Computed values

compound & symmetry & theory & Reuss bulk modulus at room temperature from a machine-learning interatomic potential [GPa] \\
\hline
trigonal barium copper sulfide BaCu$_{2}$S$_{2}$ & P$\bar{3}$m1 & a learned potential, Reuss's bound at 300 K, on a structure that the potential relaxed and DFT didn't & 61.1 \\
cubic lanthanum scandium oxide La$_{3}$ScO & Pm$\bar{3}$m & PET-OMat, Reuss's bound at 300 K, on a structure that the potential relaxed and DFT didn't & 52 \\
cubic Ba-Au-Sn compound BaAu$_{4}$Sn$_{12}$ & Im$\bar{3}$ & a learned potential, Reuss's bound at 300 K, on a structure that the potential relaxed and DFT didn't & 71.1 \\
orthorhombic Er-Mg-Ga compound ErMgGa$_{3}$ & Cmcm & a learned potential, Reuss's bound at 300 K, on a structure that the potential relaxed and DFT didn't & 60.7 \\